{"compound": "tetragonal InPdSb", "space_group": "I4/mmm, No. 139", "method": "r²SCAN", "enthalpy of formation [eV per atom]": -0.3}
{"compound": "hexagonal GaNiFe", "space_group": "P63/mmc, No. 194", "method": "r²SCAN", "enthalpy of formation [eV per atom]": -0.2}